First-principles data

Crystal, Space group, System, Theory, Remark, Result
Y2MgSe4 spinel, -, -, r2SCAN+rVV10, -, bulk over shear modulus 2.80; longitudinal sound speed 4.40 km/s; transverse sound speed 2.16 km/s; mean sound speed 2.43 km/s; Debye temperature 239 K; minimum lattice thermal conductivity 0.53 W/(m K)
ordered Sn0.125Ge0.125Si0.75, P-42m, -, r2SCAN, -, lattice constant a 5.608 Å; lattice constant c 5.614 Å; density 3.385 g/cm³; mean distance to the nearest neighbour 2.408 Å; mean distance from Si to its 4 nearest neighbours 2.415 Å
monoclinic ZrO2, P21/c, Al on Zr's site next to Sr on Zr's site, r2SCAN, the host may rearrange around Al_Zr–Sr_Zr(0); the host may rearrange around Al_Zr–Sr_Zr(-1), transition level above valence band (0/-1) 0.07 eV
C7H6NNaO3S2, P212121, -, r2SCAN+rVV10 shifted to the HSE06 gap, -, onset of direct absorption at 1 per μm 3.58 eV; theoretical onset above band gap 0.08 eV; onset of direct absorption at 10 per μm 3.78 eV; direct absorption at 589 nm 0.00 per μm; efficiency of an ideal solar cell 0.5 μm thick by direct absorption 1.0 %
Zr2WReS8, Pmm2, -, GFN1-xTB (tight binding), doubtful: it relaxed to a cell whose proportions differ from the given one's by over 8%, density of states within about 0.4 eV of the Fermi level 0.524 states/eV per atom
V4Ga2CN, P-3m1, -, r2SCAN, -, "electrons per atom (filled shells, V 3d) 3.8; band centre from the Fermi level (filled shells, V 3d) -2.65 eV; electrons per atom (filled shells, Ga 4s) 1.1; band centre from the Fermi level (filled shells, Ga 4s) -6.81 eV; electrons per atom (filled shells, Ga 4p) 2.3; band centre from the Fermi level (filled shells, Ga 4p) -3.63 eV"
Si, Ia-3, p-type transport, r2SCAN+SOC, "The undoped crystal's own electrons and holes change the coefficient by 10 μV/K or more up to 10²⁰ per cm³ at 300 K, up to 10²⁰ at 600 K and up to 10²⁰ at 900 K, and the second set's often at heavier doping and lower temperature too. Those values, of which some even have their sign reversed, hang on the overlap, and on giving electrons and holes the same relaxation time. r2SCAN can close a real gap. HSE06 gives these bands no gap", highest power factor over relaxation time (300 K) 5.6 ×10¹⁰ W/(m K² s); highest power factor over relaxation time (600 K) 18 ×10¹⁰ W/(m K² s); highest power factor over relaxation time (900 K) 36 ×10¹⁰ W/(m K² s)
Pt15Zn4Sb, P4/mmm, -, r2SCAN, -, colour CIELAB (L*) 83; colour CIELAB (a*) -1; colour CIELAB (b*) 2; colour CIELAB (C*) 2